DFT results

| crystal | space group | method | result |
|---|---|---|---|
| orthorhombic Y4InGaO | #63 | DFT-r2SCAN | resistivity times mean free path along worst axis 118 ×10⁻¹⁶ Ω m² |
| rhombohedral In2GaPuI6 | #146 | r²SCAN+rVV10 | electron density of states mass 7.8 m_e; effective density of conduction states at 300 K 5.5e+20 per cm³; distance to the next conduction band of its spin 0.00 eV; hole mass 1.1 m_e; hole density of states mass 1.0 m_e; effective density of valence states at 300 K 2.6e+19 per cm³ |
| tetragonal MnHf(AsO4)2 | #119 | r²SCAN+U | calculated least direct gap 3.06 eV; calculated band gap with spin-orbit coupling 3.03 eV |
| tetragonal BaPdPtIn2 | #129 | DFT-r2SCAN | electrons per atom (filled shells, Ba 5p) 5.9; band centre from the Fermi level (filled shells, Ba 5p) -13.59 eV; electrons per atom (filled shells, Pd 4d) 9.4; band centre from the Fermi level (filled shells, Pd 4d) -2.87 eV; electrons per atom (filled shells, Pt 5d) 9.2; band centre from the Fermi level (filled shells, Pt 5d) -2.97 eV |